Calculated properties

Hf₄MoGe₃ in I4/mcm, #140 / r²SCAN / Vzz at the Hf nucleus: -5.99 ×10²¹ V/m² / electric field gradient asymmetry η at the hafnium nucleus: 0.35 / magnitude of the Hf quadrupole coupling constant: 488 MHz / highest Hf NQR frequency: 103 MHz / Vzz at the Mo nucleus: -7.76 ×10²¹ V/m² / electric field gradient asymmetry η at the molybdenum nucleus: 0.00
Ag₅Br₅Cl₂ in P1̄, #2 / r²SCAN+rVV10 / Vzz at the Cl nucleus: -4.43 ×10²¹ V/m² / electric field gradient asymmetry η at the chlorine nucleus: 0.47 / magnitude of the Cl quadrupole coupling constant: 8.75 MHz / highest Cl NQR frequency: 4.53 MHz
BaYbCdSbP in Cmc2₁, #36 / r²SCAN+rVV10 / Vzz at the Sb nucleus: -17.4 ×10²¹ V/m² / electric field gradient asymmetry η at the antimony nucleus: 0.13 / magnitude of the Sb quadrupole coupling constant: 229 MHz / highest Sb NQR frequency: 68.3 MHz / Vzz at the P nucleus: 5.19 ×10²¹ V/m² / electric field gradient asymmetry η at the phosphorus nucleus: 0.17
YRhPdGe2 in P4/nmm / r²SCAN / Vzz at the Y nucleus: 1.83 ×10²¹ V/m² / electric field gradient asymmetry η at the yttrium nucleus: 0.00 / Vzz at the Rh nucleus: 0.59 ×10²¹ V/m² / electric field gradient asymmetry η at the rhodium nucleus: 0.00 / Vzz at the Pd nucleus: -1.94 ×10²¹ V/m² / electric field gradient asymmetry η at the palladium nucleus: 0.00
SnCl₄·8H₂O in C2/c, #15 / r²SCAN+rVV10 / Vzz at the Sn nucleus: -2.79 ×10²¹ V/m² / electric field gradient asymmetry η at the tin nucleus: 0.57
Sr₂LaCu₉ in R3̄m, #166 / r²SCAN / Vzz at the Sr nucleus: -2.16 ×10²¹ V/m² / electric field gradient asymmetry η at the strontium nucleus: 0.00 / magnitude of the Sr quadrupole coupling constant: 15.9 MHz / highest Sr NQR frequency: 2.66 MHz / Vzz at the La nucleus: 14.7 ×10²¹ V/m² / electric field gradient asymmetry η at the lanthanum nucleus: 0.00
Zr₂AgZn₂ in P4/mbm, #127 / r²SCAN / Vzz at the Zr nucleus: -8.64 ×10²¹ V/m² / electric field gradient asymmetry η at the zirconium nucleus: 0.56 / magnitude of the Zr quadrupole coupling constant: 36.8 MHz / highest Zr NQR frequency: 10.5 MHz / Vzz at the Ag nucleus: 5.12 ×10²¹ V/m² / electric field gradient asymmetry η at the silver nucleus: 0.00
Cs₃Cd₂Br₅Cl₂ in I4/mmm, #139 / r²SCAN+rVV10 / Vzz at the Cd nucleus: -2.91 ×10²¹ V/m² / electric field gradient asymmetry η at the cadmium nucleus: 0.00 / Vzz at the Cl nucleus: 8.00 ×10²¹ V/m² / electric field gradient asymmetry η at the chlorine nucleus: 0.00 / magnitude of the Cl quadrupole coupling constant: 15.8 MHz / highest Cl NQR frequency: 7.90 MHz
Rb₃Y₃ZrTe₈ in R3̄m, #166 / r²SCAN+rVV10 / Vzz at the Rb nucleus: -3.74 ×10²¹ V/m² / electric field gradient asymmetry η at the rubidium nucleus: 0.35 / magnitude of the Rb quadrupole coupling constant: 12.1 MHz / highest Rb NQR frequency: 6.16 MHz / Vzz at the Y nucleus: -0.86 ×10²¹ V/m² / electric field gradient asymmetry η at the yttrium nucleus: 0.12
Ba₂Pb₂YCu₃O₈ in P222₁, #17 / r²SCAN+U / Vzz at the Y nucleus: -1.52 ×10²¹ V/m² / electric field gradient asymmetry η at the yttrium nucleus: 0.41
Nb4GaC2S in P-6m2 / r²SCAN / Vzz at the Ga nucleus: -14.0 ×10²¹ V/m² / electric field gradient asymmetry η at the gallium nucleus: 0.00 / magnitude of the Ga quadrupole coupling constant: 57.8 MHz / highest Ga NQR frequency: 28.9 MHz / Vzz at the C nucleus: 0.31 ×10²¹ V/m² / electric field gradient asymmetry η at the carbon nucleus: 0.00
YPd2In in P63/mmc / r²SCAN / Vzz at the In nucleus: 17.5 ×10²¹ V/m² / electric field gradient asymmetry η at the indium nucleus: 0.00 / magnitude of the In quadrupole coupling constant: 326 MHz / highest In NQR frequency: 54.4 MHz
Sc₅P₃ in P6₃/mcm, #193 / r²SCAN / Vzz at the P nucleus: 2.04 ×10²¹ V/m² / electric field gradient asymmetry η at the phosphorus nucleus: 0.17
Cs₂LiGeBr₅ in Cmc2₁, #36 / r²SCAN+rVV10 / Vzz at the Li nucleus: 0.102 ×10²¹ V/m² / electric field gradient asymmetry η at the lithium nucleus: 0.26 / magnitude of the Li quadrupole coupling constant: 0.098 MHz / highest Li NQR frequency: 0.050 MHz / Vzz at the Ge nucleus: -6.16 ×10²¹ V/m² / electric field gradient asymmetry η at the germanium nucleus: 0.23
Sc₉GaAl₂ in P4/mmm, #123 / r²SCAN / Vzz at the Ga nucleus: 0.25 ×10²¹ V/m² / electric field gradient asymmetry η at the gallium nucleus: 0.00 / magnitude of the Ga quadrupole coupling constant: 1.04 MHz / highest Ga NQR frequency: 0.518 MHz / Vzz at the Al nucleus: -0.05 ×10²¹ V/m² / electric field gradient asymmetry η at the aluminum nucleus: 0.00
La₄CoPdI₂ in P2/m, #10 / r²SCAN+rVV10 / Vzz at the Co nucleus: 11.8 ×10²¹ V/m² / electric field gradient asymmetry η at the cobalt nucleus: 0.06 / magnitude of the Co quadrupole coupling constant: 120 MHz / highest Co NQR frequency: 25.8 MHz
NbVGaC in P6₃mc, #186 / r²SCAN / Vzz at the C nucleus: 0.16 ×10²¹ V/m² / electric field gradient asymmetry η at the carbon nucleus: 0.00
La₃Ni₂Pt₇ in R3̄m, #166 / r²SCAN / Vzz at the Ni nucleus: 1.55 ×10²¹ V/m² / electric field gradient asymmetry η at the nickel nucleus: 0.00 / magnitude of the Ni quadrupole coupling constant: 6.08 MHz / highest Ni NQR frequency: 3.04 MHz
Ca₂BN₂ in I4/mmm, #139 / r²SCAN / Vzz at the Ca nucleus: 5.62 ×10²¹ V/m² / electric field gradient asymmetry η at the calcium nucleus: 0.00 / magnitude of the Ca quadrupole coupling constant: 5.55 MHz / highest Ca NQR frequency: 1.19 MHz / Vzz at the B nucleus: -3.71 ×10²¹ V/m² / electric field gradient asymmetry η at the boron nucleus: 0.00
HfBe₂ in P6/mmm, #191 / r²SCAN / Vzz at the Hf nucleus: -25.6 ×10²¹ V/m² / electric field gradient asymmetry η at the hafnium nucleus: 0.00 / magnitude of the Hf quadrupole coupling constant: 2082 MHz / highest Hf NQR frequency: 446 MHz / Vzz at the Be nucleus: 0.43 ×10²¹ V/m² / electric field gradient asymmetry η at the beryllium nucleus: 0.00
BaLaIn₂Sn₂ in P3̄m1, #164 / r²SCAN / Vzz at the Sn nucleus: 2.87 ×10²¹ V/m² / electric field gradient asymmetry η at the tin nucleus: 0.00
KMgCrF6 in P-31c / r²SCAN+U / Vzz at the F nucleus: 7.17 ×10²¹ V/m² / electric field gradient asymmetry η at the fluorine nucleus: 0.50
K₂NiSe₂ in Immm, #71 / r²SCAN+rVV10 / Vzz at the K nucleus: 2.06 ×10²¹ V/m² / electric field gradient asymmetry η at the potassium nucleus: 0.33 / magnitude of the K quadrupole coupling constant: 3.01 MHz / highest K NQR frequency: 1.53 MHz / Vzz at the Ni nucleus: -13.5 ×10²¹ V/m² / electric field gradient asymmetry η at the nickel nucleus: 0.01
CoPd₁₂Sn₃ in P4/mmm, #123 / r²SCAN / Vzz at the Co nucleus: -3.35 ×10²¹ V/m² / electric field gradient asymmetry η at the cobalt nucleus: 0.00 / magnitude of the Co quadrupole coupling constant: 34.0 MHz / highest Co NQR frequency: 7.28 MHz
BaMg₄AgIn₂ in R3̄m, #166 / r²SCAN / Vzz at the In nucleus: 9.64 ×10²¹ V/m² / electric field gradient asymmetry η at the indium nucleus: 0.00 / magnitude of the In quadrupole coupling constant: 180 MHz / highest In NQR frequency: 30.0 MHz
BPBr₆ in Pnma, #62 / r²SCAN+rVV10 / Vzz at the B nucleus: 0.071 ×10²¹ V/m² / electric field gradient asymmetry η at the boron nucleus: 0.66 / magnitude of the B quadrupole coupling constant: 0.070 MHz / highest B NQR frequency: 0.037 MHz / Vzz at the P nucleus: -8.56 ×10²¹ V/m² / electric field gradient asymmetry η at the phosphorus nucleus: 0.01
Ra₃CoN₃ in P6₃/m, #176 / r²SCAN / Vzz at the Ra nucleus: 23.0 ×10²¹ V/m² / electric field gradient asymmetry η at the radium nucleus: 0.36 / Vzz at the Co nucleus: 4.97 ×10²¹ V/m² / electric field gradient asymmetry η at the cobalt nucleus: 0.00 / magnitude of the Co quadrupole coupling constant: 50.5 MHz / highest Co NQR frequency: 10.8 MHz
RbF·H₂O in Pnma, #62 / r²SCAN / Vzz at the Rb nucleus: 2.51 ×10²¹ V/m² / electric field gradient asymmetry η at the rubidium nucleus: 0.10 / magnitude of the Rb quadrupole coupling constant: 8.10 MHz / highest Rb NQR frequency: 4.06 MHz / Vzz at the O nucleus: -12.0 ×10²¹ V/m² / electric field gradient asymmetry η at the oxygen nucleus: 0.90
Fr₂CeAgI₆ in Fm3̄m, #225 / r²SCAN+U / Vzz at the Fr nucleus: 0.00 ×10²¹ V/m² / Vzz at the Ag nucleus: 0.00 ×10²¹ V/m² / Vzz at the Ce nucleus: 0.00 ×10²¹ V/m² / Vzz at the I nucleus: 18.6 ×10²¹ V/m² / electric field gradient asymmetry η at the iodine nucleus: 0.00 / magnitude of the I quadrupole coupling constant: 309 MHz
HfCoAs in Pnma, #62 / r²SCAN / Vzz at the Hf nucleus: -10.3 ×10²¹ V/m² / electric field gradient asymmetry η at the hafnium nucleus: 0.30 / magnitude of the Hf quadrupole coupling constant: 837 MHz / highest Hf NQR frequency: 178 MHz / Vzz at the Co nucleus: 1.71 ×10²¹ V/m² / electric field gradient asymmetry η at the cobalt nucleus: 0.17
Pd4Si in P4/nbm / r²SCAN / Vzz at the Pd nucleus: -5.34 ×10²¹ V/m² / electric field gradient asymmetry η at the palladium nucleus: 0.64 / magnitude of the Pd quadrupole coupling constant: 85.2 MHz / highest Pd NQR frequency: 23.9 MHz / Vzz at the Si nucleus: 0.96 ×10²¹ V/m² / electric field gradient asymmetry η at the silicon nucleus: 0.00
CaAuSn₂ in Cmcm, #63 / r²SCAN / Vzz at the Ca nucleus: 0.60 ×10²¹ V/m² / electric field gradient asymmetry η at the calcium nucleus: 0.21 / magnitude of the Ca quadrupole coupling constant: 0.593 MHz / highest Ca NQR frequency: 0.126 MHz / Vzz at the Sn nucleus: 13.2 ×10²¹ V/m² / electric field gradient asymmetry η at the tin nucleus: 0.69